r2SCAN+rVV10 gives lead chloride iodide (PbICl) (Pnma, #62) (remark: without LO-TO splitting) a top optical phonon of 187 cm-1.